compound	space group	theory	result
NaLuCu6O8	Pm-3	HSE06	frequency of the highest optical mode at Γ calculated with the HSE06 hybrid functional, neglecting LO–TO splitting 611 cm-1; integrated molar absorption coefficient of the strongest IR line at the HSE06 level 3677 km/mol per formula unit; volume-normalised total infrared band strength at the HSE06 level 44.43 km/mol per Å³; HSE06 intensity of the strongest IR band as a share of the total IR intensity 49 %
Be₃I₄Br₂	No. 122	HSE06+D3	frequency of the highest optical mode at Γ calculated with the HSE06 hybrid functional, neglecting LO–TO splitting 543 cm-1; HSE06 intensity of the strongest IR band as a share of the total IR intensity 36 %; integrated molar absorption coefficient of the strongest IR line at the HSE06 level 1231 km/mol per formula unit; volume-normalised total infrared band strength at the HSE06 level 13.37 km/mol per Å³